formula & symmetry & case & functional & remark & result \\
\hline
CaZrPb2O6 & #99 & with the lattice vectors of CaTiPb2O6 & GW (G0W0@PBE) & - & computed smallest direct gap 2.756 eV \\
K2FeTeO6 & R-3m & - & DFT-HSE06 & - & sizes of the largest moments within atomic spheres (Fe) 3.76 μB; sizes of the largest moments within atomic spheres (O) 0.19 μB \\
CoPdO3 & #148 & - & r²SCAN+U & - & electron density of states mass 7.9 m_e; effective density of conduction states at 300 K 5.5e+20 per cm³; distance to the next conduction band of its spin 0.00 eV; hole mass 6.2 m_e; hole density of states mass 12 m_e; effective density of valence states at 300 K 1e+21 per cm³ \\
Sr2Ir4InSb3 & P-4m2 & - & DFT-r2SCAN & - & absorption of a small sphere in water (400 to 700 nm) 23 μm²/μm³; absorption of a small sphere in water (700 to 1350 nm) 6.0 μm²/μm³ \\
CsGdZnTe3 & #63 & - & BEEF-vdW & in its own antiferromagnetic order & net magnetic moment 0.00 μB/atom \\
Mn2TiSnO6 & #146 & - & r²SCAN+U and HSE06 & - & strongest infrared line 356 cm-1; strongest infrared line's intensity 3989 km/mol; total infrared intensity 11124 km/mol; highest polar longitudinal frequency 736 cm-1 \\
Ti2MnIr & #123 & - & DFT-r2SCAN & - & bulk modulus 225 GPa \\
Cd4PTe2I & #31 & - & r²SCAN+rVV10 & - & volume 33.1 Å³/atom \\
Rh2S3 & R-3c & - & DFT-r2SCAN & - & electron Frohlich coupling 0.049; electron polaron binding 2.0 meV; electron polaron mass 1.3 m_e; hole Frohlich coupling 0.032; hole polaron binding 1.3 meV; hole polaron mass 0.64 m_e \\
Sr2MgIr2 & #15 & - & DFT-r2SCAN & - & states at the Fermi level 0.54 per eV per atom \\
PtAlGe & #216 & - & PET-OMAD-S (machine-learned potential) & - & lowest optical phonon at the zone centre (negative if imaginary) 164.0 cm⁻¹ \\
Cr2GaN MAX phase & - & j: 0.62, double counting: fixed, bands: r2scan, kelvin: 600 & r²SCAN+DMFT at 600 K with J = 0.62 eV and a fixed double counting & - & magnetic ions' share of the states at the poorer edge of the gap by DMFT, taken as 0 if there is no gap or a wide band sets it 0.00 % \\
Ge2S3 & #62 & p-type transport & r²SCAN with spin–orbit coupling & The undoped crystal's own electrons and holes change the coefficient by 10 μV/K or more up to 10¹⁹ per cm³ at 600 K and up to 10¹⁹ at 900 K, and the second set's often at heavier doping and lower temperature too. Those values, of which some even have their sign reversed, hang on the gap, and on giving electrons and holes the same relaxation time. r2SCAN usually makes a gap too narrow. HSE06 gives these bands a gap of 0.99 eV & Seebeck coefficient at 600 K (doping 1e+18 per cm³) 216 μV/K; Seebeck coefficient at 600 K (doping 1e+19 per cm³) 398 μV/K; Seebeck coefficient at 600 K (doping 1e+20 per cm³) 218 μV/K; Seebeck coefficient at 600 K (doping 1e+21 per cm³) 67 μV/K \\
SrMg3TiN4 & I41/a & - & DFT-r2SCAN & - & electron mass (in the ab plane) 0.67 m_e; electron mass (along c) 3.1 m_e \\
YMoN3 & R3c & - & DFT-r2SCAN & - & net magnetic moment 0.00 μB/atom \\
LaIn(AsO4)2 & #82 & - & r²SCAN shifted to the HSE06 gap & - & onset of direct absorption at 1 per μm 3.88 eV; computed onset above band gap 0.12 eV; onset of direct absorption at 10 per μm 5.25 eV; direct absorption at 589 nm 0.00 per μm; efficiency of an ideal solar cell 0.5 μm thick by direct absorption 0.2 % \\